{"formula": "Sr₃As₄O₁₂Cl₂", "sg": "R3̄", "xc": "r2SCAN+rVV10", "magnetic moment [μB per formula unit]": 0.00}
{"formula": "Sc7Hf2", "sg": "P-31m", "xc": "r²SCAN", "magnetic moment [μB per formula unit]": 0.00}
{"formula": "HfZrSeS₅", "sg": "Pm", "xc": "HSE06+D3", "magnetic moment [μB per formula unit]": 0.00}
{"formula": "TlBa₆Lu₂Ta₃O₁₈", "sg": "P3̄", "xc": "r²SCAN", "magnetic moment [μB per formula unit]": 0.00}
{"formula": "MnHf8Te6", "sg": "Pmmn", "xc": "r2SCAN+rVV10", "magnetic moment [μB per formula unit]": 0.00}
{"formula": "Mg2SnSe4", "sg": "I4/mmm", "xc": "r2SCAN+rVV10", "magnetic moment [μB per formula unit]": 0.00}
{"formula": "MnCoCdSi", "sg": "P4mm", "xc": "GGA-PBEsol", "remark": "another spin order may be lower", "magnetic moment [μB per formula unit]": 2.48}
{"formula": "Nb₃Ga₂", "sg": "P4/mbm", "xc": "GGA-PBE", "magnetic moment [μB per formula unit]": 0.00}
{"formula": "Ag4Ni3O8", "sg": "C2/m", "xc": "r2SCAN+U+rVV10", "magnetic moment [μB per formula unit]": 0.05}
{"formula": "Sr2MgH6", "sg": "P-3m1", "xc": "r²SCAN", "magnetic moment [μB per formula unit]": 0.00}
{"formula": "InAl₄Bi₂Sb₃", "sg": "C2", "xc": "HSE06+D3", "magnetic moment [μB per formula unit]": 0.00}
{"formula": "AgTl", "sg": "Pm3̄m", "xc": "r²SCAN", "magnetic moment [μB per formula unit]": 0.00}